| formula | space group | theory | remark | result |
|---|---|---|---|---|
| cubic Pb4TeS3 | Pm-3m | r2SCAN | - | cell volume V 232.0 Å³; number of formula units Z 1; volume per atom 29.00 Å³ |
| cubic KBaGdWO6 | F-43m | r2SCAN+rVV10 | - | unit cell volume 587.6 Å³; number of formula units Z 4; volume per atom 14.69 Å³ |
| rhombohedral strontium zirconium trioxide (SrZrO3) | R3c | r2SCAN | doubtful | unit-cell volume (hexagonal axes, 30 atoms) 417.3 Å³; volume per atom 13.91 Å³ |
| HfTi2SiC4 | P3m1 | r2SCAN | - | unit cell volume (Z = 1) 104.2 Å³ |
| monoclinic chromium tantalum carbide Cr2Ta2C3 | C2/m | PET-OMat-S (machine-learned potential) | - | unit cell volume (Z = 2) 153.6 Å³ |
| trigonal strontium iridium phosphide SrIr2P2 | P3_221 | r2SCAN | - | unit cell volume (Z = 3) 278.9 Å³; volume per atom 18.59 Å³ |
| 1T-palladium diselenide | - | WC | - | conventional cell volume (3 atoms) 59.36 Å³ |
| tetragonal yttrium orthotantalate (YTaO4) | I-4m2 | PBEsol | - | volume of the conventional unit cell 175.1 Å³; number of formula units Z 2 |
| orthorhombic Ti-Ta-Al compound TiTaAl2 | Pmmm | PET-OMAD-S (machine-learned potential) | - | conventional cell volume 64.08 Å³; number of atoms in the cell 4 |
| monoclinic Li8Sb2O8(O2) | Pc | r2SCAN | - | unit cell volume 732.0 Å³; number of formula units Z 4; volume per atom 9.150 Å³ |
| tetragonal Ti2GeSi2Te | P4mm | r2SCAN | - | conventional cell volume 105.2 Å³; number of atoms in the cell 6 |
| PtRuCuAl3 | Pmm2 | HSE06 | - | unit cell volume (6 atoms) 96.62 Å³; volume per atom 16.10 Å³ |